Hf2Sc4CuAu (Pmmm, #47) by BEEF-vdW => calculated band gap 0.0 eV